Calculations on LuIrAl (space group P-62m) (-3.6% biaxial strain in the (0001) plane) with DFT-PBEsol (remark: without LO-TO splitting) yield a highest phonon wavenumber at q = 0 (without LO–TO splitting) of 361 1/cm.